Simulation summary

compound  space group  method  result
GaZnSbTe  Pmn2_1  r²SCAN+rVV10  total magnetic moment per atom 0.00 μ_B/atom
CuYSeS  P3m1  r²SCAN+SOC  thermoelectric power of the undoped crystal at 900 K with density-of-states scattering 501 μV/K